Simulation summary

EAM (force field) run on alpha2-Ti3Al finished: unit cell volume = 137.6 Å³, number of atoms in the cell = 8, volume per atom = 17.20 Å³
OFR2 run on Ta4WRu3 (P4/mmm) finished: conventional cell volume = 126.6 Å³, number of atoms in the cell = 8
r²SCAN run on Al3S4 (C2/m) finished: volume of the unit cell = 246.3 Å³, number of formula units Z = 2
r²SCAN run on SrGa2S2Se2 (Cccm) finished: unit cell volume = 716.5 Å³, number of atoms in the cell = 28
OFR2 run on RhNiMg2 (P4/mmm) finished: cell volume V (4 atoms) = 56.08 Å³
PBE run on TlBr (Cmcm) finished: unit cell volume (8 atoms) = 293.8 Å³
HSE06 run on CaLaAg2 (Fm-3m) finished: cell volume V = 434.1 Å³, number of atoms in the cell = 16
LAK run on TaV2N3 (R32) finished: volume of the conventional unit cell (hexagonal axes, 18 atoms) = 172.7 Å³, volume per atom = 9.595 Å³